When In2GaAlN4 (Amm2) is calculated with revTPSS, the unit cell volume is 212.1 Å³, the number of formula units Z is 2 and the volume per atom is 13.26 Å³.
When LiAgC$_2$ (#187) is calculated with r²SCAN, the volume of the unit cell is 65.54 Å³ and the number of atoms in the cell is 4.
We ran r²SCAN on CuPS$_3$ (#12) and found that its volume of the conventional unit cell (20 atoms) is 426.2 Å³ and its volume per atom is 21.31 Å³.
We ran r²SCAN on MnAgAu (I4mm) and found that its unit cell volume is 100.3 Å³ and its number of atoms in the cell is 6.
When KBaHgSb (#216) is calculated with r²SCAN, the conventional cell volume (Z = 4) is 575.7 Å³ and the volume per atom is 35.98 Å³.
When YScSi$_2$O$_7$ (#5) is calculated with PET-OMat-S (machine-learned potential), the volume of the unit cell is 274.6 Å³ and the number of formula units Z is 2.
We ran PBEsol on L12 ZrIr$_3$ (#221) and found that its cell volume V (Z = 1) is 60.92 Å³.
When W3Pt (Pm-3n) is calculated with PET-OMAD-S (machine-learned potential), the cell volume (8 atoms) is 124.0 Å³.